Simulation summary

compound & symmetry & theory & remark & result \\
\hline
TaMnPtRh & I$\bar{4}$m2, no. 119 & HSE & - & average DOS within approximately ±0.4 eV of the Fermi level 0.310 states/eV per atom; maximum site-projected spin moment 4.330 Bohr magnetons \\
amorphous As22Ge5Se51S22 & - & r²SCAN & a learned potential made the glass & static dielectric constant ε$_{0}$ 7.848 \\